Simulation summary

Compound, Space group, Case, Method, Remark, Result, observed
face-centered cubic Pr, -, -, r2SCAN, -, R(450 nm) 60 %; R(550 nm) 61 %; R(633 nm) 65 %; R(650 nm) 66 %, -
AuCu4Y5, #123, -, r2SCAN, -, interband contribution to ε2 at 3 eV 6.2; interband contribution to ε2 at 5 eV 8.4, -
Cd2AgBO4, #121, -, TASK, -, calculated direct band gap 1.727 eV, -
Cu2AgAu3, P4/mmm, -, r2SCAN, -, K0 145 GPa, -
NbCsB2O6, #31, -, the Bethe-Salpeter equation (on r2SCAN's bands), -, lowest singlet exciton binding energy from the Bethe–Salpeter equation 1.190 eV; energy separation from S1 to the first bright excitonic state 689 meV; offset above S1 of the lowest singlet exciton that is not optically dark 0.000 meV; singlet–triplet energy gap ΔEST 377.1 meV, -
1L BiOBr supported on Fe(110), -, -, r2SCAN+rVV10, -, unrelaxed work of separation W_sep 0.626 J/m^2; interfacial separation d_int 2.455 Å; work function Φ of the contact 5.040 eV; change in E_vac after adding the 2D layer -0.756 eV, -
V3Te4, P63/m, -, r2SCAN+rVV10, -, elastic shear modulus 27.7 GPa; Young's modulus E 66.9 GPa; Poisson's ratio (μ) 0.21; calculated density 6.05 g/cm³; modulus of hydrostatic compression 38.2 GPa; universal anisotropy index A^U 0.47, -
CaIF(001), #129, -, r2SCAN, -, surface energy per unit area 0.03 J/m^2, -
Ag2CdGeO4, I-4, holes, r2SCAN+SOC, "The undoped crystal's own electrons and holes change the coefficient by 10 μV/K or more up to 10²⁰ per cm³ at 300 K, up to 10²⁰ at 600 K and up to 10²¹ at 900 K, and the second set's often at heavier doping and lower temperature too. Those values, of which some even have their sign reversed, hang on the overlap, and on giving electrons and holes the same relaxation time. r2SCAN can close a real gap. HSE06 gives these bands a gap of 0.83 eV", 900 K Seebeck coefficient when doped to 1e+18 carriers per cubic centimeter -57 uV/K; 900 K Seebeck coefficient when doped to 1e+19 carriers per cubic centimeter -54 uV/K; 900 K Seebeck coefficient when doped to 1e+20 carriers per cubic centimeter -23 uV/K; 900 K Seebeck coefficient when doped to 1e+21 carriers per cubic centimeter 93 uV/K, -
CoCaP, #198, -, r2SCAN, -, R(450 nm) 55 %; R(550 nm) 54 %; R(633 nm) 50 %; R(650 nm) 51 %, -
SnCdGeAsP, #1, -, r2SCAN, -, average vibrational frequency of the cadmium atoms 85 1/cm; average vibrational frequency of the tin atoms 123 1/cm; average vibrational frequency of the germanium atoms 161 1/cm; average vibrational frequency of the arsenic atoms 166 1/cm; average vibrational frequency of the phosphorus atoms 265 1/cm, -
Al16Rh7Sc6, #225, -, r2SCAN, -, lattice vibrational free energy at 50 K 42 meV atom⁻¹; lattice vibrational free energy at 100 K 40 meV atom⁻¹; lattice vibrational free energy at 200 K 27 meV atom⁻¹; lattice vibrational free energy at 298 K 5 meV atom⁻¹; lattice vibrational free energy at 600 K -106 meV atom⁻¹; lattice vibrational free energy at 1000 K -311 meV atom⁻¹, -
Sn2Ga2Ca3, #71, -, r2SCAN, -, real part ε1 of the complex permittivity for 633 nm light 14; dielectric loss factor ε″ at 633 nm wavelength 16, -
B2BrCl5, #6, -, r2SCAN+rVV10, -, m*_DOS (electrons) 3.3 m_0; 300 K effective density of conduction-band states NC 1.5e+20 per cm³; gap to the next-higher conduction band 0.19 eV; hole effective mass mh* 3.3 m_0; hole DOS mass mdh 9.0 m_0; valence-band effective DOS at 300 K 6.7e+20 per cm³, -
C5H5F3N2O3, P21/c, -, r2SCAN+rVV10, -, energy separation between the two highest valence bands 0.00 eV, -
SnI2, #166, -, r2SCAN+rVV10, -, calculated density 5.021 g/cm³; mean nearest-neighbor separation 3.188 Å; unit-cell edge length a 4.479 Å; lattice constant c 21.28 Å; mean distance d_avg of the 6 nearest atoms from the Sn site 3.188 Å, SnI2 (C2/m): density = 5.3 g/cm³
ZnCdS2, #115, S-on-Cd antisite defect, r2SCAN with HSE06 band edges, further charges may be stable, free-to-bound emission linewidth at 300 K (electron capture in charge state +1) 0.34 eV, -
La4CuAu2Sb8, I-42m, -, r2SCAN+rVV10, -, occupation n_5d per La atom 2.2; normalized first moment of the occupied La 5d projected density of states about EF -2.59 eV; occupation n_4f per La atom 0.2; normalized first moment of the occupied La 4f projected density of states about EF -1.46 eV; occupation n_3d per Cu atom 9.8; normalized first moment of the occupied Cu 3d projected density of states about EF -2.82 eV, -
Zn3CaSr2, #123, -, r2SCAN, -, spectral extent of optical hyperbolicity 0.00 eV; average interband ε₂ between 800 and 2500 nm 23, -
Ti8N5(100), #115, -, r2SCAN, -, surface energy per unit area 1.80 J/m^2, -
MnMg2Ba2F10, #12, -, r2SCAN+U, -, bulk-to-shear modulus ratio 2.65; longitudinal sound velocity vL 4.86 km s⁻¹; sound velocity vT (shear mode) 2.43 km s⁻¹; average speed of sound 2.73 km s⁻¹; ΘD 339 K; lower limit of lattice thermal conductivity 0.94 W m-1 K-1, -
Ag2LaBa, #11, -, r2SCAN, -, CIELAB lightness L* 76; a* coordinate in CIELAB color space 2; yellowness (b*) 4; C*ab 4, -
InTaP2O8, #12, -, HSE06, -, high-frequency relative permittivity 3.11; RI 1.76; birefringence magnitude 0.016; sub-gap reflectivity R 0.076; electronic polarizability volume 18.7 Å³ per formula unit, -
In3BAsSb3, #160, -, r2SCAN, without LO-TO splitting, top zone-centre optical mode 528 1/cm, -